Computed values

[r²SCAN] Zr3NbCN2 in Imm2: volume = 13.7 Å³/atom
[r²SCAN+U shifted to the HSE06 gap] Mg2MnHfO6 in R3: refractive index at 589 nm (across c) = 2.23, refractive index at 589 nm (along c) = 2.24
[r²SCAN] zincblende InP in F-43m, No. 216, phosphorus-on-indium antisite neighboring substitutional selenium on the phosphorus site (remark: at or just beyond a band edge in HSE06): transition level above valence band (+3/+2) = -0.30 eV
[GW (G0W0 from r²SCAN)] BiCuO2 in C2/m, No. 12: quasiparticle weight at valence top = 0.68, quasiparticle weight at conduction bottom = 0.81
[r²SCAN] La3Ir3Sb4 in I-43d, No. 220: unscreened plasma energy of free electrons = 1.31 eV, lowest plasmon = 14.24 eV, sunlight absorbed by an opaque piece = 52 %, daylight through a 10 nm film = 35 %, mean interband ε2 from 800 to 2500 nm = 29
[r²SCAN] beta-K2CO3 in C2/c, No. 15: static permittivity = 6.7; vs measured: K2CO3 (P21/c): static permittivity 5.6 (289 K)
[strained cells' stresses (r²SCAN+rVV10)] ScSI in Pmmn, temperature: 600, carriers: electrons, doping: 19: longitudinal modulus, as AMSET was given it = 51 GPa
[r²SCAN with HSE06 band edges] BaTe4O9 in C2/c, No. 15, substitutional fluorine on the oxygen site, frac. coords [0.01, 0.5, 0.06], Wyckoff symbol 8f (remark: further charges may be stable): zero phonon line (hole capture at charge -1) = 2.36 eV, relaxation energy (hole capture at charge -1) = 1.01 eV, mean phonon energy (hole capture at charge -1) = 49 meV, classical barrier to nonradiative capture (hole capture at charge -1) = 0.45 eV, emission peak if radiative (hole capture at charge -1) = 1.35 eV, emission width at 300 K (hole capture at charge -1) = 0.61 eV